According to r2SCAN with HSE06 band edges, the In vacancy in In6PtGe2O9 [Fm-3m, #225] (at the chemical potential limit most favorable to the defect) has a ΔHf (EF = E_VBM + Eg/2) of 2.08 eV. According to r2SCAN+rVV10 with HSE06 band edges, Cr on Ga's site in Ga5As3Se3 [Pmm2] (site 2g at 0 0.34 0.01, in the growth that favours it most) has a ΔHf (EF = E_VBM + Eg/2) of 1.28 eV. According to r2SCAN with HSE06 band edges, O vacancy in A-type Y2O3 [P-3m1] (site 1a at 0 0 0, in the growth that favours it most) (remark: further charges may be stable) has a ΔHf (EF = E_VBM + Eg/2) of -2.55 eV. At the r2SCAN+rVV10 with HSE06 band edges level, the H interstitial in Sn8Ba13Si6As22 [I-42m, #121] (at the chemical potential limit most favorable to the defect) shows a ΔHf (EF = E_VBM + Eg/2) of 1.07 eV. At the r2SCAN with HSE06 band edges level, Sb incorporated on the Sn sublattice in SnLa2S5 [Pbam, #55] (at the chemical potential limit most favorable to the defect) shows a ΔHf (EF = E_VBM + Eg/2) of 0.09 eV. According to r2SCAN with HSE06 band edges, C incorporated on the P sublattice in ordered ZnSn0.5Si0.5P2 [I-4, #82] (at the chemical potential limit most favorable to the defect) has a ΔHf (EF = E_VBM + Eg/2) of 1.94 eV. According to r2SCAN with HSE06 band edges, Al incorporated on the Si sublattice in Ag6SiO8Se [I41/amd, #141] (atomic chemical potentials pinned by the products of host decomposition) has a ΔHf (EF = E_VBM + Eg/2) of 1.29 eV. At the r2SCAN+rVV10 with HSE06 band edges level, the As vacancy in Sb4As2Se3 [C2/m, #12] (at the chemical potential limit most favorable to the defect) (remark: further charges may be stable) shows a ΔHf (EF = E_VBM + Eg/2) of 0.89 eV. At the r2SCAN with HSE06 band edges level, Ce incorporated on the Mg sublattice in Al2Mg3Si3O12 [Ia-3d, #230] (at the chemical potential limit most favorable to the defect) shows a ΔHf (EF = E_VBM + Eg/2) of 0.58 eV. At the r2SCAN with HSE06 band edges level, K incorporated on the Ba sublattice in Ba2Sc2B4O11 [C2/c, #15] (at the chemical potential limit most favorable to the defect) (remark: further charges may be stable) shows a ΔHf (EF = E_VBM + Eg/2) of -0.06 eV. According to r2SCAN+rVV10 with HSE06 band edges, Al incorporated on the Te sublattice in Te2O3F2 [P-1, #2] (2i, frac. coords. 0.12 0.4 0.22, growth conditions minimizing the defect's E_form) (remark: further charges may be stable) has a ΔHf (EF = E_VBM + Eg/2) of 2.37 eV. At the r2SCAN with HSE06 band edges level, Mg incorporated on the Al sublattice in w-AlN (at the chemical potential limit most favorable to the defect) (remark: further charges may be stable) shows a ΔHf (EF = E_VBM + Eg/2) of 0.45 eV. At the r2SCAN with HSE06 band edges level, S vacancy in AgBS2 [R3c] (site 18b at 0.04 0.25 0.64, in the growth that favours it most) shows a ΔHf (EF = E_VBM + Eg/2) of 2.08 eV. According to r2SCAN with HSE06 band edges, the As vacancy in MgAs4 [P41212, #92] (Wyckoff position 8b at (0.02, 0.9, 0.13), most favourable chemical potential limit for the defect) (remark: further charges may be stable) has a ΔHf (EF = E_VBM + Eg/2) of 1.34 eV. At the r2SCAN with HSE06 band edges level, C on P's site in Ga8As7P [F-43m] (in the growth that favours it most) shows a ΔHf (EF = E_VBM + Eg/2) of 1.50 eV. According to r2SCAN+rVV10 with HSE06 band edges, Ni incorporated on the Sn sublattice in SnS2 [R-3m, #166] (6c site (0, 0, 0.44), most favorable growth conditions for this defect) (remark: further charges may be stable) has a ΔHf (EF = E_VBM + Eg/2) of 0.99 eV.